Compound, Symmetry, Case, Method, Strain energy [meV atom⁻¹], Uniaxial tensile stress (negative in compression) [GPa]
As2Fe, "Pnnm, no. 58", uniaxial strain ∥ [100]: +1.5%, DFT-r2SCAN, 2.982, 4.304